Calculated properties

Calculations on IrRhCa$_4$ (space group #15) with r²SCAN yield a lightness (L*) of 74, an a* (CIELAB colour) of 2, a b* of 3 and a CIE 1976 a,b chroma of 4.
With r²SCAN, we obtain for W$_5$Nb$_2$ (space group #166) a lightness (L*) of 80, an a* (CIELAB colour) of 1, a b* of 3 and a CIE 1976 a,b chroma of 3.
Calculations on AlNi$_6$Sc$_2$ (space group #164) with r²SCAN yield a lightness (L*) of 82, an a* (CIELAB colour) of 1, a b* of 2 and a CIE 1976 a,b chroma of 2.
Calculations on RuScY (space group #107) with r²SCAN yield a lightness (L*) of 74, an a* (CIELAB colour) of 1, a b* of 3 and a CIE 1976 a,b chroma of 4.
With r²SCAN, we obtain for GaRh$_3$ (space group #44) a lightness (L*) of 85, an a* (CIELAB colour) of -1, a b* of 1 and a CIE 1976 a,b chroma of 2.
With r²SCAN, we obtain for In$_2$ZnAg$_4$Ca (space group #166) a lightness (L*) of 85, an a* (CIELAB colour) of 3, a b* of -3 and a CIE 1976 a,b chroma of 5.
With r²SCAN, we obtain for Rh$_4$ZrHf$_2$Si$_4$ (space group #71) a lightness (L*) of 76, an a* (CIELAB colour) of 0.00, a b* of 0.00 and a CIE 1976 a,b chroma of 0.00.
Calculations on Sc4AuGeC2 (space group P-6m2) with r²SCAN yield a lightness (L*) of 79, an a* (CIELAB colour) of -3, a b* of 5 and a CIE 1976 a,b chroma of 6.
With r²SCAN, we obtain for MgRhPt2 (space group P4/mmm) a lightness (L*) of 88, an a* (CIELAB colour) of 0.00, a b* of 5 and a CIE 1976 a,b chroma of 5.
With r²SCAN, we obtain for Sn$_4$Cu$_4$Ca$_3$ (space group #71) a lightness (L*) of 71, an a* (CIELAB colour) of 2, a b* of -4 and a CIE 1976 a,b chroma of 5.
Calculations on In$_4$Rh$_2$Sc$_3$ (space group #174) with r²SCAN yield a lightness (L*) of 77, an a* (CIELAB colour) of 0.00, a b* of 2 and a CIE 1976 a,b chroma of 2.
Calculations on Ga$_3$Rh$_2$MnTi$_3$ (space group #189) with r²SCAN yield a lightness (L*) of 80, an a* (CIELAB colour) of -1, a b* of 4 and a CIE 1976 a,b chroma of 4.
Calculations on CuNi$_2$Ta (space group #59) with r²SCAN yield a lightness (L*) of 78, an a* (CIELAB colour) of 1, a b* of -2 and a CIE 1976 a,b chroma of 2.
With r²SCAN, we obtain for ZnAu$_{11}$Ba (space group #12) a lightness (L*) of 83, an a* (CIELAB colour) of 3, a b* of 12 and a CIE 1976 a,b chroma of 13.
With r²SCAN, we obtain for OsTb$_2$B$_6$ (space group #55) a lightness (L*) of 72, an a* (CIELAB colour) of -1, a b* of 0.00 and a CIE 1976 a,b chroma of 1.
Calculations on Cu$_2$Pt$_5$Fe (space group #139) with r²SCAN yield a lightness (L*) of 86, an a* (CIELAB colour) of -1, a b* of 3 and a CIE 1976 a,b chroma of 4.
Calculations on InZr$_2$B$_2$ (space group #65) with r²SCAN yield a lightness (L*) of 78, an a* (CIELAB colour) of -1, a b* of 1 and a CIE 1976 a,b chroma of 1.
With r²SCAN, we obtain for Fe$_4$HfSc (space group #216) a lightness (L*) of 82, an a* (CIELAB colour) of 1, a b* of 4 and a CIE 1976 a,b chroma of 4.
With r²SCAN, we obtain for Zn$_3$PdSc (space group #221) a lightness (L*) of 78, an a* (CIELAB colour) of 5, a b* of 15 and a CIE 1976 a,b chroma of 15.
Calculations on Co2NbSn (space group Fm-3m) with r²SCAN yield a lightness (L*) of 81, an a* (CIELAB colour) of -4, a b* of 1 and a CIE 1976 a,b chroma of 4.
With r²SCAN, we obtain for Ru$_2$USi$_2$ (space group #139) a lightness (L*) of 77, an a* (CIELAB colour) of -3, a b* of 4 and a CIE 1976 a,b chroma of 4.
Calculations on Sc$_2$Ge$_5$ (space group #59) with r²SCAN yield a lightness (L*) of 82, an a* (CIELAB colour) of 3, a b* of 4 and a CIE 1976 a,b chroma of 5.
With r²SCAN, we obtain for PdY$_2$Si$_3$ (space group #69) a lightness (L*) of 74, an a* (CIELAB colour) of 1, a b* of 4 and a CIE 1976 a,b chroma of 4.
Calculations on Sc$_4$CaO$_6$ (space group #63) with r²SCAN yield a lightness (L*) of 68, an a* (CIELAB colour) of 27, a b* of 83 and a CIE 1976 a,b chroma of 87.
Calculations on Bi$_4$PtIr (space group #10) with r2SCAN+rVV10 yield a lightness (L*) of 82, an a* (CIELAB colour) of -1, a b* of 0.00 and a CIE 1976 a,b chroma of 1.
With r²SCAN, we obtain for CuPtIrMg$_3$Y$_3$ (space group #174) a lightness (L*) of 81, an a* (CIELAB colour) of 1, a b* of 3 and a CIE 1976 a,b chroma of 3.
Calculations on Cu$_3$As (space group #59) with r²SCAN yield a lightness (L*) of 83, an a* (CIELAB colour) of -3, a b* of 3 and a CIE 1976 a,b chroma of 4.
With r²SCAN, we obtain for Y$_8$CP$_3$Se$_4$ (space group #166) a lightness (L*) of 57, an a* (CIELAB colour) of -6, a b* of -3 and a CIE 1976 a,b chroma of 7.
With r2SCAN+rVV10, we obtain for RuSe (space group #129) a lightness (L*) of 73, an a* (CIELAB colour) of 2, a b* of -3 and a CIE 1976 a,b chroma of 3.
Calculations on Ga$_8$Ag$_2$Pd$_3$ (space group #10) with r²SCAN yield a lightness (L*) of 86, an a* (CIELAB colour) of -1, a b* of 1 and a CIE 1976 a,b chroma of 1.
With r²SCAN, we obtain for Al$_2$AuTi$_3$ (space group #123) a lightness (L*) of 77, an a* (CIELAB colour) of -1, a b* of 0.00 and a CIE 1976 a,b chroma of 1.
Calculations on Cd$_2$BaLi$_2$Ge$_2$ (space group #166) with r²SCAN yield a lightness (L*) of 71, an a* (CIELAB colour) of 3, a b* of 2 and a CIE 1976 a,b chroma of 4.